tetragonal CaZn2Ge2 (space group I4/mmm, tetragonal); r2SCAN; ρλ along the worst axis 28.0 ×10⁻¹⁶ Ω m²
orthorhombic ScPt2In (space group Cmcm, orthorhombic); r2SCAN; ρλ along the worst axis 23.8 ×10⁻¹⁶ Ω m²
SrCaPd2Ga4 (space group Amm2); r2SCAN; ρλ along the worst axis 18.2 ×10⁻¹⁶ Ω m²
tetragonal ScHf2AgN (space group P4/mmm, tetragonal); r2SCAN; ρλ along the worst axis 27.8 ×10⁻¹⁶ Ω m²
tetragonal ScAgAl2 (space group P4/mmm, tetragonal); r2SCAN; ρλ along the worst axis 11.4 ×10⁻¹⁶ Ω m²
LaCuGa (space group P-6m2); r2SCAN; ρλ along the worst axis 29.0 ×10⁻¹⁶ Ω m²
orthorhombic Ni2Cu5Ga (space group Pbam, orthorhombic); r2SCAN; ρλ along the worst axis 15.8 ×10⁻¹⁶ Ω m²
monoclinic Y2CoSn2 (space group C2/m, monoclinic); r2SCAN; ρλ along the worst axis 54.3 ×10⁻¹⁶ Ω m²
rhombohedral La2Ni15Ag2 (space group R-3m, rhombohedral); r2SCAN; ρλ along the worst axis 16.9 ×10⁻¹⁶ Ω m²; spin polarisation of the current 48 %
monoclinic NiPt2O2(AsO4) (space group C2/c, monoclinic); r2SCAN+U; ρλ along the worst axis 340 ×10⁻¹⁶ Ω m²
trigonal Ba2Sn6Bi (space group P-3m1, trigonal); r2SCAN; ρλ along the worst axis 33.8 ×10⁻¹⁶ Ω m²
tetragonal Ba2SrMgO (space group P4/mmm, tetragonal); r2SCAN+rVV10; ρλ along the worst axis 64.8 ×10⁻¹⁶ Ω m²